First-principles data

PET-OMAD-S (machine-learned potential) predicts that ScHfZn2 intermetallic (#225) has a cell volume V of 281.7 Å³ and a number of atoms in the cell of 16. r²SCAN predicts that the lithium magnesium indium sulfide LiMg2InS4 (#123) has a cell volume V of 144.2 Å³ and a number of atoms in the cell of 8. r²SCAN+U gives the gadolinium vanadium fluoride GdVF6 (#225) a cell volume V of 575.0 Å³ and a number of formula units Z of 4. r²SCAN predicts that BiSbSe3 (#6) has a cell volume V of 308.7 Å³, a number of atoms in the cell of 10 and a volume per atom of 30.87 Å³.